Simulation summary

formula & symmetry & functional & calculated onset above band gap [eV] & onset of direct absorption at 10 per μm [eV] & direct absorption at 589 nm [per μm] & efficiency of an ideal solar cell 0.5 μm thick by direct absorption [%] \\
\hline
Cr1 Ge1 In2 Se6 & C2/c & r2SCAN+rVV10 shifted to the HSE06 gap & 0.02 & 1.29 & 22 & 12.8 \\